First-principles data

cubic BeBa3S4 [I-43m] / r2SCAN / magnetic moment per formula unit 0.00 μB
tetragonal PbCo2Sc2 [P4/mbm] / r2SCAN / net magnetic moment 1.88 μB/formula unit
AgW13Te4Se22 [R3] / r2SCAN+rVV10 / total magnetic moment per formula unit 0.00 μB
orthorhombic NbCrS4 [Cmmm] / PBEsol (remark: another spin order may be lower) / net magnetic moment 2.45 μB per formula unit
orthorhombic NbTa2B4 [Immm] / PBE / total magnetic moment per formula unit 0.00 μB
triclinic TaCuF8 [P-1] / r2SCAN+rVV10 / total magnetic moment per formula unit 0.00 μ_B
orthorhombic Cr2Ba4O7 [Cmce] / PBE+U / magnetic moment per formula unit 0.00 μB
rhombohedral AgCuLi4Ge2 [R-3m] / r2SCAN+rVV10 / total magnetic moment 0.00 μB/formula unit
tetragonal Fe2ErB2 [I4/mmm] / r2SCAN (remark: other calculations of this phase find no net moment) / total spin moment per formula unit 6.10 μB
rhombohedral SnMn3Nb2 [R-3m] / LDA (remark: another spin order may be lower) / total magnetic moment per formula unit 3.15 μB
trigonal Co7Ir3 [P3m1] / LDA (remark: another spin order may be lower) / total magnetic moment per formula unit 11.15 μ_B
trigonal LaSiBO5 [P3121] / r2SCAN / total magnetic moment 0.00 μB per formula unit
monoclinic Sn2MoNb [P21] / r2SCAN / total magnetic moment 0.00 μB per formula unit
orthorhombic CdMg3S4 [Cmmm] / r2SCAN+rVV10 / total spin moment 0.00 μB per formula unit
cubic Ga7Nd2 [Fm-3m] / r2SCAN (remark: 4f moments left out) / magnetic moment per formula unit 0.00 μB
monoclinic Al2CuCoRu2 [P2/m] / LDA (remark: another spin order may be lower) / magnetic moment 1.30 μB/formula unit